Calculated properties

NbO2Br (space group P4/mmm) by DFT (PBE) => cell volume V 79.80 Å³, number of atoms in the cell 4
In3Al5P6Sb2 (space group R3m) by r2SCAN meta-GGA => cell volume (hexagonal axes, 48 atoms) 1174 Å³, volume per atom 24.46 Å³